Simulation summary

compound; space group; theory; result
Ni3Cd2Sn2; C2/m; PET-OMat-S (machine-learned potential); "cell volume (14 atoms) 255.6 Å³; volume per atom 18.26 Å³"
trigonal BaSrPt2As2; P-3m1; r2SCAN+SOC; "cell volume 148.8 Å³; number of formula units Z 1"
monoclinic Na3AgAu2C6; C2/m; MS-PBEl; "cell volume 462.2 Å³; number of formula units Z 2"
HoAsO4; I41/amd; SevenNet-0 (machine-learned potential); "cell volume (24 atoms) 321.8 Å³; volume per atom 13.41 Å³"
orthorhombic Hf2CuSi4; Cmcm; r²SCAN; "cell volume 434.6 Å³; number of formula units Z 4"
Pb2ZrTiO6; P4mm; PBEsol; "cell volume 135.4 Å³; number of atoms in the cell 10"
orthorhombic TiTaCo5Pt; Pmm2; EAM (force field); cell volume (Z = 1) 103.5 Å³
cubic WIr; Pm-3m; LAK; cell volume (2 atoms) 31.31 Å³
rhombohedral RbVCl6; R-3; AM05; "cell volume (hexagonal axes) 714.9 Å³; number of formula units Z 3"
tetragonal MgHgS2; I-42d; r²SCAN; "cell volume 387.7 Å³; number of formula units Z 4; volume per atom 24.23 Å³"
tetragonal NaLiGa2S4; I-4; GAM; "cell volume 361.3 Å³; number of atoms in the cell 16"
InAl3N2As2; Cm; r²SCAN; "cell volume 277.0 Å³; number of formula units Z 2; volume per atom 17.31 Å³"
Sc6Ta3C6S2Br; P-3m1; PBEsol; "cell volume 242.5 Å³; number of atoms in the cell 18"
rhombohedral CsScSe2; R-3m; HSE06; cell volume (hexagonal axes, 12 atoms) 350.8 Å³
Cu3Au-type HfIr3; -; OFR2; "cell volume 60.52 Å³; number of atoms in the cell 4"
monoclinic TiAsSe4; C2/m; r2SCAN+rVV10; "cell volume 275.0 Å³; number of atoms in the cell 12"